Computed values

At the MS1 level, Hf2VS2Se4 (P3m1) (remark: another spin order may be lower) shows a total spin moment per formula unit of 1.06 μB.